TiMo2S8 in C2/m; r2SCAN+rVV10; mean Ti-site bond distance (CN = 6): 2.410 Å